Calculated properties

Calculations on CuNi2Co (P3m1, trigonal) with EAM (force field) yield a cell volume V of 45.01 Å³, a number of atoms in the cell of 4 and a volume per atom of 11.25 Å³.
Calculations on titanium orthosilicate (Cmmm, orthorhombic) with DFT-PBEsol yield a volume of the unit cell (12 atoms) of 109.2 Å³.
Calculations on Ta2Be (I4/mcm) with DFT-PBEsol yield a cell volume (12 atoms) of 173.6 Å³.
Calculations on PtHfS2Te2 (Pm, monoclinic) with PBE+D3(BJ) yield a unit cell volume of 138.5 Å³, a number of atoms in the cell of 6 and a volume per atom of 23.09 Å³.
With DFT-r2SCAN, we obtain for NiIn3 (P-3m1) a unit cell volume (Z = 1) of 86.40 Å³.
With r2SCAN+rVV10, we obtain for NbTaO5 (Pmc2_1, orthorhombic) a unit cell volume (14 atoms) of 171.2 Å³ and a volume per atom of 12.23 Å³.
Calculations on Fe2LiCs5F12 (R-3m, rhombohedral) with r2SCAN+U yield a volume of the conventional unit cell (hexagonal axes) of 1187 Å³, a number of formula units Z of 3 and a volume per atom of 19.79 Å³.
With DFT (LDA), we obtain for Sn2SSeTe2 (P3m1, trigonal) a unit cell volume of 155.6 Å³ and a number of atoms in the cell of 6.
With DFT-HSE06, we obtain for CoCu5 (P4/mmm) a volume of the conventional unit cell (Z = 1) of 72.26 Å³.
Calculations on Ba8Ag2Si (Cm) with DFT-r2SCAN yield a conventional cell volume of 1076 Å³ and a number of atoms in the cell of 22.
Calculations on InZr6Si (Pm-3, cubic) with rev-vdW-DF2 yield a cell volume V of 167.8 Å³ and a number of formula units Z of 1.
With SevenNet-l3i5 (machine-learned potential), we obtain for perovskite-type RbNbO3 (Amm2) a conventional cell volume of 144.6 Å³, a number of atoms in the cell of 10 and a volume per atom of 14.46 Å³.
Calculations on barium monotelluride (R3m, rhombohedral) with SCAN+rVV10 yield a cell volume (hexagonal axes, Z = 6) of 522.3 Å³.
Calculations on Al6Co5Li (Cmmm, orthorhombic) with DFT-r2SCAN yield a volume of the conventional unit cell (Z = 2) of 279.6 Å³.
With DFT-PBEsol, we obtain for HfMgSb (P4/nmm, tetragonal) a unit-cell volume (Z = 2) of 133.5 Å³ and a volume per atom of 22.25 Å³.
Calculations on Mo3Se3I (R-3, rhombohedral) with DFT-r2SCAN yield a unit cell volume (hexagonal axes) of 979.4 Å³ and a number of formula units Z of 6.